triclinic C22H24CuN4O4 in P-1, (111)-oriented surface, H termination above half a layer of H, half a layer of H and NH, from the bulk band edges by HSE06 → VBM depth below vacuum 5.53 eV
Mo4 S4 Se6 W1, Sb-on-Se substitution (site 1 of 6) in a sheet, 1 in 12 by MS1 (remark: doubtful) → VBM depth below vacuum 5.58 eV
tetragonal Ga2 Mo1 O6 in P42/mnm, (110)-oriented surface by r2SCAN → VBM depth below vacuum 7.65 eV
monoclinic O4 Y2 in C2/m, (010)-oriented surface, YO2 termination above YO2, from the bulk band edges by HSE06 → VBM depth below vacuum 5.60 eV
monoclinic Al1 Ga2 O6 V1 in C2/c, (110)-oriented surface, O termination above V, from the bulk band edges by HSE06 → VBM depth below vacuum 6.66 eV
monoclinic Ge1 S2 Sn1 in P21, (001)-oriented surface by r²SCAN+rVV10 → VBM depth below vacuum 5.76 eV
cubic Cs1 F3 Sr1 in Pm-3m, (210)-oriented surface, CsF termination above SrF2, from the bulk band edges by r2SCAN → VBM depth below vacuum 6.84 eV
scheelite-type ZrGeO4, (101)-oriented surface, 13.3 Å film by r2SCAN → VBM depth below vacuum 6.35 eV
tetragonal Hg1 Mg2 S4 Zn1 in I-42m, (001)-oriented surface, half a layer of HgZn termination above 2 S, from the bulk band edges by HSE06 → VBM depth below vacuum 6.94 eV
Cd5STe4 in I-4m2, (100) surface, 6.8 Å film by HSE06 → VBM depth below vacuum 5.69 eV
tetragonal Cs1 Mg4 P3 in P4/mmm, (001)-oriented surface by r2SCAN → VBM depth below vacuum 2.54 eV
Co3V2O8 in Cmc21, (110) surface, ending in O over half a plane of O and CoVO, from the bulk band edges by r²SCAN+U → VBM depth below vacuum 7.51 eV